{"formula": "TaPt", "sg": "P4/mmm", "xc": "PET-OMAD-S (machine-learned potential)", "lowest Γ-point phonon frequency excluding acoustic modes (imaginary reported as negative) [cm⁻¹]": 112.6, "isotropically averaged linear thermal expansion coefficient (TEC) at room temperature [×10⁻⁶ K⁻¹]": 7.694, "linear thermal expansion coefficient perpendicular to the c axis at room temperature [×10⁻⁶ K⁻¹]": 13.06, "c-axis coefficient of thermal expansion (CTE) at room temperature [×10⁻⁶ K⁻¹]": -3.032, "Grüneisen constant γ at room temperature": 2.153, "Cp at room temperature [J/(mol K)]": 48.96}
{"formula": "Rh2Al", "sg": "Cmcm", "xc": "r²SCAN", "energy above the convex hull [meV/atom]": 78, "atomization energy per atom [eV/atom]": 5.52, "Fermi-level density of states [per eV per atom]": 0.66, "band value of the electronic specific heat coefficient [mJ/(mol K²)]": 4.68, "theoretical density [g/cm³]": 9.55}
{"formula": "Pd2Ni", "sg": "C2/m", "xc": "PBEsol+DMFT", "linear specific heat coefficient γ [mJ/(mol K²)]": 34.86}
{"formula": "orthorhombic Fe3B", "sg": "Pnma", "xc": "r²SCAN", "constant-volume heat capacity at 50 K [J/(mol K)]": 9.2, "constant-volume heat capacity at 100 K [J/(mol K)]": 36.4, "constant-volume heat capacity at 200 K [J/(mol K)]": 68.8, "constant-volume heat capacity at 298 K [J/(mol K)]": 82.4, "constant-volume heat capacity at 600 K [J/(mol K)]": 94.8, "constant-volume heat capacity at 1000 K [J/(mol K)]": 98.0}